First-principles data

Crystal; Symmetry; Case; Method; Remark; Result
BiGd3O14Ru4; R-3m, #166; -; HSE06 hybrid DFT; -; calculated E_g 1.47 eV
CuLa2RbSSe3; Cmcm, #63; -; r2SCAN+rVV10; -; calculated E_g 1.26 eV
F6MgO2V2; C2, #5; neutral F_{i} center, 33-atom simulation cell, with respect to the elemental phases; SOGGA; doubtful: it includes the strain energy of another functional's geometry; formation energy -2.98 eV
CuGdSSrTe2; Cmcm, #63; -; r2SCAN+rVV10; -; "average net Bader charge per Sr atom 1.50 e; average net Bader charge per Gd atom 1.77 e; average net Bader charge per Cu atom 0.26 e; average net Bader charge per Te atom -1.13 e; average net Bader charge per S atom -1.28 e"
CoRuZr2; Fm-3m, #225; -; r2SCAN meta-GGA; -; "intensity reflection coefficient at 450 nm 52 %; intensity reflection coefficient at 550 nm 48 %; intensity reflection coefficient at 633 nm 47 %; intensity reflection coefficient at 650 nm 47 %"
anti-rutile NTi2; -; W_{Ti} center, substituted fraction x = 1/16; HSE06 hybrid DFT; -; substitution energy 1.66 eV
AgGa4Mg; P2/m, #10; -; r2SCAN meta-GGA; -; "σ_abs/V for a small spherical nanoparticle in water at λ = 400–700 nm 5.5 μm²/μm³; σ_abs/V for a small spherical nanoparticle in water at λ = 700–1350 nm 1.5 μm²/μm³"
Al2Ho3; P42/mnm, #136; -; r2SCAN meta-GGA; 4f moments left out; "log-log slope of magnetic moment versus volume 0.21; B 64.4 GPa"